DFT results

We ran HSE on ordered PbZr₀.₂Ti₀.₈O₃ in Cmm2, orthorhombic and found that its unit cell volume is 685.5 Å³, its number of atoms in the cell is 50 and its volume per atom is 13.71 Å³.
When Nb₇Bi intermetallic in Pm3̄, cubic is calculated with r²SCAN, the unit cell volume is 150.8 Å³ and the number of formula units Z is 1.
We ran r²SCAN on AlSiS3 in P-31m and found that its unit cell volume is 192.8 Å³ and its number of formula units Z is 2.
When lanthanum lutetium gold oxide (LaLuAu₂O₆) in R32, rhombohedral is calculated with GGA-PBEsol, the unit cell volume (hexagonal axes, 30 atoms) is 392.3 Å³.
When lanthanum manganese antimonide (LaMnSb) in P4/nmm, tetragonal is calculated with r²SCAN, the unit cell volume is 155.7 Å³ and the number of atoms in the cell is 6.
When Si₃GeO₈ in C2/m, monoclinic is calculated with MACE-MPA-0+D3(BJ) (machine-learned potential), the unit cell volume is 200.3 Å³ and the number of formula units Z is 2.
When LiBa2AlSi2 in P-4m2 is calculated with r2SCAN+rVV10, the unit cell volume (6 atoms) is 154.1 Å³.
We ran r²SCAN on Pt₂InSbSe₂ in P2₁, monoclinic and found that its unit cell volume (Z = 2) is 253.1 Å³ and its volume per atom is 21.09 Å³.
When Pd₂AgCu intermetallic in Fm3̄m, cubic is calculated with GGA-PBE, the unit cell volume (Z = 4) is 244.2 Å³.
We ran PET-MAD-S 1.6 (machine-learned potential) on TaZn2 in Fd-3m and found that its unit cell volume (24 atoms) is 348.4 Å³.
We ran r²SCAN on lithium palladium hydride (Li₂PdH₄) in I4/mmm, tetragonal and found that its unit cell volume (14 atoms) is 131.5 Å³ and its volume per atom is 9.390 Å³.
We ran GGA-PBEsol on Sn3Ge4Si5 in P3m1 and found that its unit cell volume is 291.1 Å³ and its number of formula units Z is 1.
We ran PET-OMat-S (machine-learned potential) on CuAu-ordered Ga₀.₅Al₀.₅As and found that its unit cell volume is 94.70 Å³ and its number of atoms in the cell is 4.
We ran r2SCAN+U on zinc iron aluminum oxide (Zn₂FeAl₃O₈) in R3̄m, rhombohedral and found that its unit cell volume (hexagonal axes, Z = 3) is 409.5 Å³ and its volume per atom is 9.750 Å³.
When ordered In₀.₅Ga₀.₅Sb₀.₂₅As₀.₇₅ in R3m, rhombohedral is calculated with GGA-PBEsol, the unit cell volume (hexagonal axes, 24 atoms) is 645.5 Å³.
When half-Heusler TaFeSb in F4̄3m, cubic is calculated with GGA-PBE, the unit cell volume (Z = 4) is 211.1 Å³ and the volume per atom is 17.59 Å³.
We ran vdW-DF3-opt1 on strontium silver selenide (SrAg₂Se₂) in P3̄m1, trigonal and found that its unit cell volume is 118.7 Å³ and its number of formula units Z is 1.
We ran r²SCAN on gold gallium tin antimonide (Au₄GaSnSb₂) in I4/mmm, tetragonal and found that its unit cell volume is 356.7 Å³ and its number of atoms in the cell is 16.
When MgGePBi in R3m, rhombohedral is calculated with revPBE, the unit cell volume (hexagonal axes, 12 atoms) is 331.6 Å³ and the volume per atom is 27.63 Å³.
We ran PET-OMat-S (machine-learned potential) on indium aluminum arsenide (InAl₃As₄) in P4̄3m, cubic and found that its unit cell volume is 199.2 Å³ and its number of formula units Z is 1.
We ran r²SCAN on protactinium zirconium sulfide (Pa₃ZrS₄) in Pm3̄m, cubic and found that its unit cell volume (Z = 1) is 160.8 Å³ and its volume per atom is 20.10 Å³.
When Au₂SiPSb in Amm2, orthorhombic is calculated with SevenNet-0 (machine-learned potential), the unit cell volume (20 atoms) is 461.0 Å³.
We ran MACE-MPA-0 (a learned potential that was trained on PBE), at its own relaxed structure and not DFT's on NbMn2 in P63/mmc and found that its unit cell volume (12 atoms) is 157.9 Å³.
When AlBN₂ in C2/m, monoclinic is calculated with vdW-DF-C09 (remark: doubtful: it relaxed to a cell whose proportions differ from the given one's by over 8%), the unit cell volume is 330.9 Å³ and the number of atoms in the cell is 32.